* Sr2TiRh4As3 in P-4m2: r²SCAN unscreened plasma energy of free electrons 2.51 eV, least unscreened plasma energy over polarisations 1.87 eV, lowest plasmon 14.86 eV, sunlight absorbed by an opaque piece 50 %, daylight through a 10 nm film 28 %, width of hyperbolic range 0.00 eV
* monoclinic Ni2IrTe4 in C2/m: r²SCAN unscreened plasma energy of free electrons 3.62 eV, least unscreened plasma energy over polarisations 3.00 eV, lowest plasmon 19.15 eV, plasmonic quality −ε1/ε2 at 633 nm 0.24, sunlight absorbed by an opaque piece 40 %, daylight through a 10 nm film 29 %
* rhombohedral Nb3V8Ru in R3m: r²SCAN unscreened plasma energy of free electrons 3.56 eV, lowest plasmon 10.11 eV, plasmonic quality −ε1/ε2 at 633 nm 0.03, sunlight absorbed by an opaque piece 37 %, daylight through a 10 nm film 13 %, width of hyperbolic range 0.00 eV
* LiCaAlSi2 in I-4m2: r²SCAN unscreened plasma energy of free electrons 3.03 eV, least unscreened plasma energy over polarisations 2.95 eV, lowest plasmon 14.57 eV, sunlight absorbed by an opaque piece 54 %, daylight through a 10 nm film 23 %, width of hyperbolic range 0.00 eV
* hexagonal Mg2PdAl in P6_3/mmc: r²SCAN unscreened plasma energy of free electrons 6.02 eV, least unscreened plasma energy over polarisations 3.68 eV, lowest plasmon 14.33 eV, plasmonic quality −ε1/ε2 at 633 nm 0.16, sunlight absorbed by an opaque piece 36 %, daylight through a 10 nm film 25 %
* orthorhombic PtCu5Zn6 in Cmmm: r²SCAN unscreened plasma energy of free electrons 7.80 eV, least unscreened plasma energy over polarisations 7.38 eV, lowest plasmon 13.03 eV, plasmonic quality −ε1/ε2 at 633 nm 4.2, sunlight absorbed by an opaque piece 19 %, daylight through a 10 nm film 55 %
* Cr2MnRu in Pmmm: r²SCAN unscreened plasma energy of free electrons 3.78 eV, least unscreened plasma energy over polarisations 3.59 eV, lowest plasmon 9.78 eV, sunlight absorbed by an opaque piece 44 %, daylight through a 10 nm film 19 %, width of hyperbolic range 0.00 eV
* hexagonal BaAuIn in P-6m2: r²SCAN unscreened plasma energy of free electrons 4.59 eV, least unscreened plasma energy over polarisations 4.31 eV, lowest plasmon 2.94 eV, width of clear window above plasmon 0.00 eV, plasmonic quality −ε1/ε2 at 633 nm 0.74, sunlight absorbed by an opaque piece 38 %
* orthorhombic Sr2Ir2CuSi3 in Amm2: r²SCAN unscreened plasma energy of free electrons 2.98 eV, least unscreened plasma energy over polarisations 2.90 eV, lowest plasmon 15.62 eV, sunlight absorbed by an opaque piece 50 %, daylight through a 10 nm film 32 %, width of hyperbolic range 0.00 eV
* hexagonal Zr5Sn3Te in P6_3/mcm: r²SCAN unscreened plasma energy of free electrons 2.26 eV, least unscreened plasma energy over polarisations 1.93 eV, lowest plasmon 16.48 eV, sunlight absorbed by an opaque piece 47 %, daylight through a 10 nm film 31 %, width of hyperbolic range 0.00 eV
* rhombohedral CaY3Au4 in R-3m: r²SCAN unscreened plasma energy of free electrons 5.00 eV, least unscreened plasma energy over polarisations 4.68 eV, lowest plasmon 11.14 eV, plasmonic quality −ε1/ε2 at 633 nm 0.95, sunlight absorbed by an opaque piece 35 %, daylight through a 10 nm film 57 %
* orthorhombic Mg3PdIn2 in Cmmm: r²SCAN unscreened plasma energy of free electrons 6.61 eV, least unscreened plasma energy over polarisations 6.25 eV, lowest plasmon 11.67 eV, plasmonic quality −ε1/ε2 at 633 nm 1.5, sunlight absorbed by an opaque piece 17 %, daylight through a 10 nm film 23 %